DFT results

Formula, Space group, Theory, Bulk modulus (K) [GPa], Modulus of rigidity [GPa], E-modulus [GPa]
tetragonal Be1 Ni1 Ti4, P4/mmm, r2SCAN+rVV10, 137, 66, 170
orthorhombic O5 Ra1 Te2, P212121, r²SCAN, 35, 17, 44